Simulation summary

* NbMnCo2 (space group Fm-3m): r2SCAN, quasi-harmonic to first order, at constant pressure, with the electrons' part, if any heat capacity at constant pressure at 300 K (r2SCAN) 94.0 J/(mol K)
* Sn3W(PO4)6 (space group R3): r2SCAN Cv (T = 50 K) 85 J/(mol K), Cv (T = 100 K) 218 J/(mol K), Cv (T = 200 K) 418 J/(mol K), Cv (T = 298 K) 544 J/(mol K), Cv (T = 600 K) 724 J/(mol K), Cv (T = 1000 K) 796 J/(mol K)
* FeB-type TiSi (space group Pnma), -0.5% biaxial strain in the (001) plane: PBEsol+DMFT electronic specific heat coefficient Cel/T 1.380 mJ/(mol K²)
* Pd5AgS (space group P4/mmm): r2SCAN distance to the convex hull 35 meV/atom, cohesive energy of the solid 3.91 eV per atom, N(EF) 0.44 per eV per atom, band value of the electronic specific heat coefficient 7.21 mJ/(mol K²), crystallographic density Dx 10.3 g cm⁻³
* NbAg4 (space group R-3m): PBEsol+DMFT electronic specific heat coefficient Cel/T 5.690 mJ/(mol K²)
* La2Br2Cl3 (space group C2/m): r2SCAN+rVV10 distance to the convex hull 20 meV/atom, cohesive energy of the solid 4.70 eV per atom, N(EF) 0.18 per eV per atom, band value of the electronic specific heat coefficient 2.94 mJ/(mol K²), crystallographic density Dx 4.80 g cm⁻³
* GdCuPb (space group P63/mmc): r2SCAN distance to the convex hull 69 meV/atom, cohesive energy of the solid 4.00 eV per atom, N(EF) 0.20 per eV per atom, band value of the electronic specific heat coefficient 1.44 mJ/(mol K²), crystallographic density Dx 10.29 g cm⁻³, formation energy with SOC -0.443 eV per atom
* LaMgAgAl (space group F-43m): r2SCAN distance to the convex hull 76 meV/atom, cohesive energy of the solid 3.31 eV per atom, N(EF) 0.40 per eV per atom, band value of the electronic specific heat coefficient 3.80 mJ/(mol K²), crystallographic density Dx 5.30 g cm⁻³